First-principles data

La2 Mn1 N1 Zn1 [P4/mmm, #123] | r2SCAN | mean Bader charge on lanthanum atoms 1.32 e | mean Bader charge on manganese atoms 0.22 e | mean Bader charge on zinc atoms -1.13 e | mean Bader charge on nitrogen atoms -1.74 e
B4 Lu1 Ta1 [Immm, #71] | r2SCAN | mean Bader charge on lutetium atoms 1.54 e | mean Bader charge on tantalum atoms 1.49 e | mean Bader charge on boron atoms -0.76 e